Computed values

| Compound | Space group | Method | Volume of the unit cell [Å³] | Number of formula units Z |
|---|---|---|---|---|
| rutile FeF2 | P42/mnm | vdW-DF2 | 77.70 | 2 |